ScHf (Pmmn); r2SCAN; volume of the conventional unit cell: 92.96 Å³; number of formula units Z: 2
orthorhombic SrBiCuS3 (Cmcm, orthorhombic); MACE-MPA-0 (machine-learned potential); volume of the conventional unit cell: 562.3 Å³; number of formula units Z: 4
zircon-type ytterbium vanadate; vdW-DF-cx; volume of the conventional unit cell (Z = 4): 310.8 Å³
tetragonal CeRu2B2C (I4/mmm, tetragonal); r2SCAN; volume of the conventional unit cell: 150.7 Å³; number of formula units Z: 2; volume per atom: 12.56 Å³
tetragonal HfMo3N4 (I4/mmm, tetragonal); r2SCAN; volume of the conventional unit cell: 167.7 Å³; number of atoms in the cell: 16
tetragonal Sr16FeV7O32 (P4/mmm, tetragonal); r2SCAN+U; volume of the conventional unit cell (56 atoms): 742.6 Å³
hexagonal BaRh3Al2 (P6/mmm, hexagonal); SevenNet-0 (machine-learned potential); volume of the conventional unit cell: 110.9 Å³; number of formula units Z: 1
trigonal Ag8Al7CrO16 (P-3m1, trigonal); r2SCANh; volume of the conventional unit cell: 354.9 Å³; number of atoms in the cell: 32
monoclinic AgTeO3 (P2_1/m, monoclinic); MACE-MPA-0 (machine-learned potential); volume of the conventional unit cell (20 atoms): 292.6 Å³; volume per atom: 14.63 Å³
InOCl (Fddd); PBE; volume of the conventional unit cell: 804.3 Å³; number of formula units Z: 16
trigonal CsKPbF6 (P3m1, trigonal); PBEsol+D3; volume of the conventional unit cell: 159.9 Å³; number of formula units Z: 1; volume per atom: 17.77 Å³
tetragonal ordered PbS0.5Se0.5 (P4/nmm, tetragonal); PET-OMat-S (machine-learned potential); volume of the conventional unit cell: 228.7 Å³; number of atoms in the cell: 8
NiTh2N3 (Immm); r2SCAN; volume of the conventional unit cell: 170.9 Å³; number of formula units Z: 2
hexagonal TbNi4B (P6/mmm, hexagonal); r2SCAN; volume of the conventional unit cell: 145.7 Å³; number of atoms in the cell: 12; volume per atom: 12.14 Å³
zinc-blende SiGe (F-43m); CHGNet 0.3.0 (machine-learned potential); volume of the conventional unit cell: 177.0 Å³; number of atoms in the cell: 8
rhombohedral H4SnNCl3 (R3, rhombohedral); r2SCAN+rVV10; volume of the conventional unit cell (hexagonal axes, 27 atoms): 517.4 Å³
Pb3ZrTi2O9 (Pm); r2SCAN; volume of the conventional unit cell: 203.3 Å³; number of atoms in the cell: 15
monoclinic GaAl2BN4 (Cm, monoclinic); PBEsol; volume of the conventional unit cell: 152.2 Å³; number of formula units Z: 2; volume per atom: 9.512 Å³
Bi2YS4I (C2/m); PBEsol; volume of the conventional unit cell (Z = 2): 404.3 Å³
PbFCl-type PbFI; LDA; volume of the conventional unit cell (6 atoms): 148.3 Å³
rhombohedral Sr2Bi2NiTe2O12 (R-3, rhombohedral); PBEsol; volume of the conventional unit cell (hexagonal axes): 725.2 Å³; number of formula units Z: 3; volume per atom: 12.72 Å³
InAl4P2As3 (I-4m2); HSE06; volume of the conventional unit cell: 458.0 Å³; number of atoms in the cell: 20
monoclinic Sn5GeSi2 (Cm, monoclinic); SevenNet-l3i5 (machine-learned potential); volume of the conventional unit cell: 478.6 Å³; number of formula units Z: 2
trigonal GaAl2N3 (P31m, trigonal); PBEsol; volume of the conventional unit cell (Z = 2): 129.2 Å³; volume per atom: 10.77 Å³